Computed values

## AlBa3Si2 (P2_1/c, No. 14)
r2SCAN meta-GGA results
number of electrons in occupied 5p states per Ba atom: 6.0
Ba 5p-band center vs. VBM (occupied states): -13.93 eV
number of electrons in occupied 3p states per Al atom: 2.4
Al 3p-band center vs. VBM (occupied states): -2.84 eV
number of electrons in occupied 3p states per Si atom: 4.0
Si 3p-band center vs. VBM (occupied states): -1.18 eV

## Au2Mn (Cmcm, No. 63)
r2SCAN meta-GGA results
electric field gradient Vzz at Mn: 0.74 ×10²¹ V/m²
Mn quadrupolar asymmetry parameter ηQ: 0.86
abs(CQ) for Mn: 5.94 MHz
highest ν_NQR(Mn): 1.61 MHz

## TiMg3SrN4 (I4_1/a, No. 88), vanadium substitutional on magnesium, site 16f at 0.02 0.41 0.06
r²SCAN with HSE06 band edges results
charge-state transition level (+3/+2) referenced to the VBM: 1.71 eV
charge-state transition level (+3/+2) under the CBM: 1.88 eV
charge-state transition level (+2/+1) referenced to the VBM: 2.02 eV
charge-state transition level (+2/+1) under the CBM: 1.58 eV
charge-state transition level (+1/0) referenced to the VBM: 2.95 eV
charge-state transition level (+1/0) under the CBM: 0.65 eV

## Ca2YNbO6 (Pc)
r2SCAN meta-GGA results
elastic constant C44: 65.2 GPa
elastic constant C55: 72.9 GPa
elastic constant C66: 57.4 GPa
elastic constant C15: -2.0 GPa
elastic constant C25: -13.3 GPa
elastic constant C35: 16.9 GPa

## ZnB2H8 (I4_122, No. 98)
r2SCAN meta-GGA results
first-neighbor distance r(B–H): 1.21 Å
first-neighbor distance r(Zn–H): 1.85 Å

## FeNbTi3 (C2/m, No. 12), at 8 GPa
r2SCAN meta-GGA results
lattice parameter a: 15.49 Å
unit-cell parameter b: 2.954 Å
c: 6.622 Å
D_calc: 6.568 g/cc
average nearest-neighbor distance ⟨dNN⟩: 2.562 Å
minimum distance from Fe to its nearest neighbors: 2.494 Å

## CuRh3B2 (Ibam, No. 72)
r2SCAN meta-GGA results
average Bader volume of Rh: 14.6 Å^3
average Bader volume of Cu: 11.2 Å^3
average Bader volume of B: 6.9 Å^3

## MgCdSn2P4 (I-4), holes
HSE06 + spin-orbit coupling results
highest power factor normalised by the relaxation time at 300 K with a Seebeck coefficient of magnitude no less than 100 microvolts per K: 15 ×10¹⁰ W/(m K² s)

## YxGd1−xTiO3 (x = 0.125) (Pnma, No. 62), disordered solid solution
r²SCAN+U results
volume per atom: 11.8 Å3/atom

## PrGeSi (Imma, No. 74)
r2SCAN meta-GGA results
remark: 4f moments left out
net magnetic moment μ: 0.00 Bohr magnetons per atom

## BaCsCO3F (P-6m2, No. 187)
SevenNet-l3i5 (machine-learned potential) results
elastic modulus C44: 11.53 GPa
Poisson's ratio from the Hill-averaged bulk and shear moduli: 0.313
longitudinal acoustic velocity (polycrystalline average): 3.700 km s⁻¹
shear sound speed (polycrystalline): 1.932 km s⁻¹
Debye temperature (elastic): 234.5 K

## SnCuNi (Imma, No. 74), at 4.5 GPa
AM05 results
mean density of states in a window of roughly ±0.2 eV centred on EF: 0.573 states/eV per atom

## Tb2O3 (P-3m1, No. 164), +2% biaxial strain in the (0001) plane
GGA-PBEsol results
remark: doubtful: the cells may be in different spin or electronic states, so their differences needn't come from the stated change
c: 5.660 Å
D_calc: 8.852 g/cc
average nearest-neighbor distance ⟨dNN⟩: 2.305 Å
longest center-to-vertex distance in the Tb coordination polyhedron: 2.575 Å
lattice strain Δd/d0 of the (0001) planes: -1.830 %
experimental value: unstrained Tb2O3 (cubic, Ia-3): density = 7.81 g/cm³

## Al2TeSe4 (I4/m, No. 87)
DFT-LDA results
bulk modulus B0: 29 GPa

## PtCuS2 (Pmna, No. 53)
r2SCAN meta-GGA results
absorption cross section per unit volume of a small sphere in water from 400 to 700 nm: 11 μm²/μm³
absorption cross section per unit volume of a small sphere in water from 700 to 1350 nm: 3.7 μm²/μm³

## NbMoY2Si2 (P-4m2, No. 115)
GGA-PBEsol results
remark: doubtful: the cells may be in different spin or electronic states, so their differences needn't come from the stated change
polarization-averaged intraband plasma energy: 3.596 eV
ħω_p,ab: 3.772 eV
ħω_p,c: 3.216 eV
ρ × λ (directional average): 15.62 10⁻¹⁶ Ω m²
product of resistivity and electron mean free path in the ab plane: 14.27 10⁻¹⁶ Ω m²
product of resistivity and electron mean free path along the c direction: 19.24 10⁻¹⁶ Ω m²